Simulation summary

r2SCAN predicts that tetragonal ZrPdAl5 in P4/mmm, #123 has a K_0 of 116 GPa.
HSE06 + spin-orbit coupling predicts that holes in the valence band of orthorhombic InNbO4 in Pnc2, #30 has a Seebeck coefficient α for a doping density of 1e+18/cm³ at 900 K of 814 μV/K, a Seebeck coefficient α for a doping density of 1e+19/cm³ at 900 K of 616 μV/K, a Seebeck coefficient α for a doping density of 1e+20/cm³ at 900 K of 418 μV/K and a Seebeck coefficient α for a doping density of 1e+21/cm³ at 900 K of 226 μV/K.
r2SCAN+rVV10 gives orthorhombic GaAlSe3 in Cmc2_1, #36 an average electron effective mass of 0.42 m0.
r2SCAN gives orthorhombic ScNi2Al4 in Pnma, #62 an electric field gradient V_zz at Sc of 2.14 ×10²¹ V/m², a Sc quadrupolar asymmetry parameter η_Q of 0.33, a magnitude of C_Q(Sc) of 11.4 MHz and a highest Sc NQR frequency of 2.41 MHz.
r2SCAN gives orthorhombic La2Pd3Cu2 in Cmcm, #63 an electric field gradient V_zz at Cu of 1.22 ×10²¹ V/m², a Cu quadrupolar asymmetry parameter η_Q of 0.48, a magnitude of C_Q(Cu) of 6.50 MHz and a highest Cu NQR frequency of 3.37 MHz.
r2SCAN+rVV10 predicts that monoclinic K2Al2Sb3 in P2_1/c, #14 has an energy spacing of the two uppermost valence bands of 0.00 eV.
r2SCAN+rVV10 predicts that orthorhombic CuHgSCl in Pmma, #51 (remark: has imaginary modes; without LO-TO splitting) has a highest optical phonon frequency at Γ of 355 cm⁻¹.
TPSS predicts that cubic IrIn4 in Im-3m, #229 has a ΔE_f of 0.05 eV atom⁻¹.
r2SCAN predicts that Ge3Si6C in Cm (+3% uniaxial strain along [001]) has a lowest optical-branch frequency at the BZ center (negative for an imaginary mode) of 104.9 cm⁻¹.
r2SCAN+rVV10 predicts that triclinic C18H24MgN2O10 in P-1, #2 has a closest H–O contact distance of 0.97 Å, a closest N–H contact distance of 1.03 Å, a closest H–C contact distance of 1.08 Å, a closest C–O contact distance of 1.24 Å, a shortest C–C bond length of 1.38 Å and a closest Mg–O contact distance of 2.06 Å.
r2SCAN+U gives rhombohedral Sr3YFeO6 in R-3c, #167 a ΔE_f of -2.98 eV atom⁻¹.
r2SCAN+U gives tetragonal Rb2TlFeO4 in I-4, #82 a Néel temperature of 24 K, a mean-field ordering temperature of 36 K, a Weiss temperature θ_W of -70 K, a magnon bandwidth W of 5.5 meV, a maximum magnon velocity of 3.3 km/s and a lowest spin-wave speed c_min of 1.5 km/s.